Computed values

formula; method; shortest interatomic distance across the interface [Å]; interfacial dipole [eV]
P21/c MoO2(10-1) on F-43m AlSb(110); r2SCAN+rVV10; 1.73; 0.31